Computed values

We ran Ziman's formula (on r2SCAN's electron-phonon coupling, with PBEsol's spin-orbit correction) on BaAuSn (Imm2) and found that its r2SCAN phonon-limited temperature coefficient of resistivity α at 300 K with any correction for spin-orbit coupling is 0.343 % per K. When Ni₂HfSb (P6₃/mmc) is calculated with Ziman's formula (on r2SCAN's electron-phonon coupling, with PBEsol's spin-orbit correction), the r2SCAN phonon-limited temperature coefficient of resistivity α at 300 K with any correction for spin-orbit coupling is 0.355 % per K. We ran Ziman's formula (on r2SCAN's electron-phonon coupling, with PBEsol's spin-orbit correction) on Y₃PtO (Cmcm) and found that its r2SCAN phonon-limited temperature coefficient of resistivity α at 300 K with any correction for spin-orbit coupling is 0.352 % per K.